{"compound": "HfYN2", "space_group": "R-3m", "system": "B interstitial", "method": "DFT-r2SCAN", "remark": "with one N atom pushed out of its site", "binding energy of a single interstitial B atom [eV]": -3.51, "ΔV_rel(B_i) [Å³]": 15.2}